Computed values

formula  space group  theory  result
Hf3NbPdIn  #6  GGA-PBEsol  unit cell volume 115.1 Å³; number of atoms in the cell 6
TiNb2TaC4  Pmmm  PET-MAD-S 1.6 (machine-learned potential)  unit cell volume (Z = 1) 87.67 Å³; volume per atom 10.96 Å³
SrMg2InSn2  #164  r2SCAN meta-GGA  conventional cell volume (6 atoms) 164.5 Å³
Ca2TiSnO6  #123  r2SCAN meta-GGA  unit cell volume (10 atoms) 122.8 Å³; volume per atom 12.28 Å³
Co3SiTe4  #121  PET-OMat-S (machine-learned potential)  conventional cell volume 401.7 Å³; number of atoms in the cell 16
Zn2Sn2BiAsSb2  P1  SevenNet-l3i5 (machine-learned potential)  cell volume (8 atoms) 253.3 Å³
Pb2SSe  #25  AM05  unit cell volume 111.2 Å³; number of formula units Z 1; volume per atom 27.81 Å³
A-type La2O3  -  GGA-PBEsol  cell volume V (Z = 1) 79.70 Å³; volume per atom 15.94 Å³
BaCdAsF  #129  HSE06+D3  volume of the unit cell 178.1 Å³; number of atoms in the cell 8
PbC  #166  AM05  cell volume (hexagonal axes) 257.3 Å³; number of atoms in the cell 12
Cs2CeGe2O6  R-3m  r2SCAN+U  unit cell volume (hexagonal axes) 599.9 Å³; number of atoms in the cell 33
Mn2B  I4/mcm  GGA-PBEsol  conventional cell volume (Z = 4) 102.0 Å³
Ti2SnO6  P-31m  r2SCAN+rVV10  conventional cell volume 96.12 Å³; number of formula units Z 1; volume per atom 10.68 Å³
CrTiN2  #166  r2SCAN meta-GGA  unit cell volume (hexagonal axes, Z = 3) 110.0 Å³; volume per atom 9.170 Å³
CaHfO2F2  #160  SevenNet-l3i5 (machine-learned potential)  cell volume V (hexagonal axes) 225.5 Å³; number of formula units Z 3
Nb3Ru  Fm-3m  r2SCAN meta-GGA  unit cell volume (16 atoms) 266.0 Å³
ThP7  #19  r2SCAN meta-GGA  volume of the unit cell (32 atoms) 608.6 Å³
Ti2CGa MAX phase  P63/mmc  GGA-PBE  unit cell volume 110.5 Å³; number of atoms in the cell 8
TiFeAs  Pnma  r2SCAN+rVV10  cell volume V 167.9 Å³; number of formula units Z 4; volume per atom 13.99 Å³
CoRuSb4  #10  r2SCAN meta-GGA  cell volume (Z = 1) 124.7 Å³
β-SrSi2  I41/amd  GGA-PBEsol  volume of the conventional unit cell (Z = 4) 266.0 Å³
InAl3B2P6  #156  r2SCAN meta-GGA  cell volume 219.8 Å³; number of formula units Z 1
Fe2Pd4CuPt  #65  HSE06 hybrid DFT  volume of the conventional unit cell (16 atoms) 227.9 Å³
In4B9N13  #164  r2SCAN meta-GGA  unit cell volume 622.4 Å³; number of formula units Z 2; volume per atom 11.97 Å³